According to G0W0 from HSE06, SnP2S6 (space group R3) (start: HSE06) has a minimum direct G0W0 band gap (HSE06 starting point) of 2.76 eV and an excess of the smallest direct quasiparticle bandgap over the fundamental one in one-shot GW from HSE06 of 0.24 eV. According to G0W0 from HSE06, Cs2PbO2 (space group P-1) has a minimum direct G0W0 band gap (HSE06 starting point) of 3.68 eV and an excess of the smallest direct quasiparticle bandgap over the fundamental one in one-shot GW from HSE06 of 0.00 eV.